{"formula": "β-WP2", "xc": "MACE-MPA-0 (machine-learned potential)", "volume of the unit cell [Å³]": 175.2, "number of atoms in the cell": 12}